DFT results

Calculations on a neutral molybdenum vacancy (V_{Mo}) in 2H-MoSe₂ (Mo-rich conditions) with r2SCAN+rVV10 yield a formation energy before relaxation of 6.26 eV and a total moment difference (final − initial) of 4 Bohr magnetons.
With r2SCAN+rVV10, we obtain for a neutral W vacancy in WSeS [P-3m1] (W-rich) a formation energy before relaxation of 6.24 eV and a total moment difference (final − initial) of 0.0 Bohr magnetons.
Calculations on a neutral P vacancy in wurtzite GaP [P63mc] (P-rich) with r²SCAN yield a formation energy before relaxation of 4.18 eV.
Calculations on a neutral antimony vacancy (V_{Sb}) in NdPdSb [P6₃/mmc] (Sb-rich conditions) with r²SCAN (remark: Another defect let the crystal relax to a form that is 7 meV per atom lower, so the crystal may be unstable, though in a metal so small a gain may come from the sampling of k-points) yield a formation energy before relaxation of 3.88 eV and a change in the non-4f part of the net moment of 0.0 Bohr magnetons.
Calculations on a neutral scandium vacancy (V_{Sc}) in ScGeTaO₆ [P4₂nm] (Sc-rich conditions) with r²SCAN yield a formation energy before relaxation of 15.66 eV and a total moment difference (final − initial) of 1 Bohr magnetons.
Calculations on a neutral strontium vacancy (V_{Sr}) in SrNiGe [Pnma] (Sr-rich conditions) with r²SCAN yield a formation energy before relaxation of 3.03 eV and a total moment difference (final − initial) of 0.0 Bohr magnetons.
With r²SCAN, we obtain for a neutral sulfur vacancy (V_{S}) in hexagonal La₂O₂S (S-rich conditions) a formation energy before relaxation of 5.30 eV and a total moment difference (final − initial) of 0.0 Bohr magnetons.
Calculations on a neutral palladium vacancy (V_{Pd}) in Li₂Pd [P6/mmm] (Pd-rich conditions) with r²SCAN (remark: Another defect let the crystal relax to a form that is 4 meV per atom lower, so the crystal may be unstable, though in a metal so small a gain may come from the sampling of k-points) yield a formation energy before relaxation of 1.88 eV and a total moment difference (final − initial) of 0.0 Bohr magnetons.
Calculations on a neutral barium vacancy (V_{Ba}) in BaPt₂ [Fd-3m] (Ba-rich conditions) with r²SCAN yield a formation energy before relaxation of 2.59 eV and a total moment difference (final − initial) of 0.0 Bohr magnetons.
With r2SCAN+rVV10, we obtain for a neutral Be vacancy in CuBe2GaTe4 [I-42m] (Be-rich) a formation energy before relaxation of 1.65 eV and a total moment difference (final − initial) of 0.0 Bohr magnetons.
Calculations on a neutral hafnium vacancy (V_{Hf}) in ordered Hf₀.₇₅Ti₀.₂₅N [Pm-3m] (Hf-rich conditions) with r²SCAN yield a formation energy before relaxation of 3.09 eV.
With r²SCAN, we obtain for a neutral technetium vacancy (V_{Tc}) in Tc₂MnBe₁₆ [R3m] (Wyckoff 3a, (x, y, z) = (0, 0, 0.33), Tc-rich chemical potentials) a formation energy before relaxation of 3.19 eV and a total moment difference (final − initial) of 0.8 Bohr magnetons.